Computed values

Task: estimate the r2SCAN+D3(BJ) result for Cl substituting for S in MoSTe (Pnma) (1 in 8).
Answer: lattice constant a 13.89 Å, lattice constant b 3.340 Å, lattice constant c 5.733 Å, mean distance from the doped site to its 3 nearest neighbours 2.483 Å and change in volume per atom -0.025 %

Q: What does r2SCAN+rVV10 give for MgSb2Te4 (R-3m) (at 300 K)?
A: The lattice thermal conductivity (a) is 2.0 W/(m K), the lattice thermal conductivity (b) is 2.0 W/(m K) and the lattice thermal conductivity (c) is 0.69 W/(m K).

Q: What does r2SCAN+rVV10 give for amorphous Nb2O5-TiO2 (molar ratio 48.1:51.9) (remark: a learned potential made the glass)?
A: The density is 4.209 g/cm³, the Young's modulus is 83.434 GPa, the mean coordination of the cations is 5.587, the mean bond length is 1.951 Å and the formation energy is -2.983 eV/atom.

Q: What does Boltzmann equation in r2SCAN+rVV10 give for As3Ga4Sb (P-43m)?
A: The share of the lattice thermal conductivity that is tunnelling between modes at 300 K by the Boltzmann equation in r2SCAN is 0.62 %, the ratio of the best direction's lattice thermal conductivity to the worst's at 300 K by the Boltzmann equation in r2SCAN is 1.00, the lattice thermal conductivity in its worst direction at 300 K by the Boltzmann equation in r2SCAN is 28.70 W/(m K), the mean width of the phonons, as a share of their frequency, at 300 K by the Boltzmann equation in r2SCAN is 0.58 % and the mean lattice thermal conductivity at 300 K by the Boltzmann equation in r2SCAN is 28.70 W/(m K).

Task: estimate the r2SCAN result for AlGaZr (Pnma).
Answer: interband ε2 (0.5 eV) 66, interband ε2 (0.75 eV) 38, interband ε2 (1 eV) 35, interband ε2 (1.25 eV) 33, interband ε2 (1.5 eV) 25 and interband ε2 (2 eV) 23

Task: estimate the HSE06 result for an aluminum–strontium defect pair (AlZr–SrHf) in HZO (HfZrO4) (Pc) (an ordered alloy).
Answer: binding energy (positive if they attract) (Al_Zr(-1) + Sr_Hf(-2) → Al_Zr–Sr_Hf(-3)) -0.03 eV

Task: estimate the TPSS result for Pt6SbSn (Fm-3m).
Answer: energy of formation -0.30 eV/atom

Q: What does r2SCAN+rVV10 give for BaGeS3 (P21/c)?
A: The bulk over shear modulus is 2.48, the longitudinal sound speed is 3.77 km/s, the transverse sound speed is 1.93 km/s, the mean sound speed is 2.17 km/s, the Debye temperature is 221 K and the minimum lattice thermal conductivity is 0.50 W/(m K).